Calculated properties

Calculations on AlFeGaInO$_{6}$ in P3m1, no. 156 with r²SCAN+U yield a volume of the conventional unit cell of 106.8 Å³ and a number of atoms in the cell of 10.